Mo₅B₃ (I4/mcm)
functional: r²SCAN
states at the Fermi level per eV per atom of its element (Mo 4d): 0.67
states at the Fermi level per eV per atom of its element (B 2p): 0.11

La3Ru2Ga7 (Cmmm)
functional: r²SCAN
mean Bader charge (La): 1.30 e
mean Bader charge (Ru): -1.02 e
mean Bader charge (Ga): -0.27 e

BaRu₄Si₄ (P4₂/n)
functional: r²SCAN
unscreened plasma energy of free electrons: 2.77 eV
least unscreened plasma energy over polarisations: 1.18 eV
lowest plasmon: 17.11 eV
sunlight absorbed by an opaque piece: 53 %
daylight through a 10 nm film: 28 %
width of hyperbolic range: 0.41 eV

C₅H₆N₃Br (P1̄)
functional: r²SCAN+rVV10
elastic constant (C24): -2.7 GPa
elastic constant (C25): 1.3 GPa
elastic constant (C26): -6.5 GPa
elastic constant (C34): -4.2 GPa
elastic constant (C35): -5.1 GPa
elastic constant (C36): 1.5 GPa

C8H16Ba2O14 (P-1)
functional: r²SCAN and r²SCAN+rVV10
electronic permittivity: 2.53
ionic permittivity: 2.56
refractive index: 1.59
birefringence: 0.098
reflectance below the gap: 0.052
electronic polarisability: 31.1 Å³ per formula unit

BaSrSi (Pnma), T/K = 300
functional: r²SCAN
median free path (heat carriers): 18 nm
median speed (heat carriers): 1.6 km/s
median lifetime (heat carriers): 9.7 ps

Pd₄Au₃Ga₂ (C2/m)
functional: r²SCAN
electrons per atom (filled shells, Ga 4p): 2.1
band centre from the Fermi level (filled shells, Ga 4p): -4.02 eV

Nb(100)/SnS monolayer junction
functional: r²SCAN+rVV10
remark: the sheet didn't stay whole
unrelaxed work of separation: 4.472 J/m²
spacing: 1.784 Å
work function of the contact: 3.652 eV
change of vacuum level on adding the sheet: 0.896 eV

AgInC₄N₄ (P4̄3m)
functional: vdW-DF3-opt2
volume: 26 Å³/atom

CaF₂ (Fm3̄m), Na_Ca–La_Ca pair
functional: r²SCAN
remark: the host may rearrange around La_Ca–Na_Ca(-2); the host may rearrange around La_Ca(-1)
binding energy (positive if they attract) (La_Ca(-1) + Na_Ca(-1) → La_Ca–Na_Ca(-2)): -0.24 eV

CsIrSe₂ (R3m)
functional: PBEsol
lowest optical phonon at the zone centre (negative if imaginary): 62.66 cm⁻¹

MnPd₂(010) surface (Pnma)
functional: r²SCAN
surface energy: 1.7 J/m2

Cs₂KNp₂S₇ (I4/mmm)
functional: r²SCAN+rVV10
states at the Fermi level per eV per atom of its element (Np 6d): 0.025
states at the Fermi level per eV per atom of its element (Np 5f): 0.65
states at the Fermi level per eV per atom of its element (S 3p): 0.10

SrTi2Pt2 (I4/mmm)
functional: r²SCAN
states at the Fermi level per eV per atom of its element (Sr 4d): 0.58
states at the Fermi level per eV per atom of its element (Ti 3d): 0.86
states at the Fermi level per eV per atom of its element (Pt 5d): 0.10

K2OsO3 (Immm)
functional: r²SCAN+rVV10
largest atomic moment: 0.64 μB
magnetisation: 0.00 T
lead of parallel spins over the best other order: -45 meV per magnetic atom

PtPd₃ (Pmm2)
functional: PBEsol
electron-phonon coupling constant λ: 0.578
electrons' mean free path at 300 K: 3.176 nm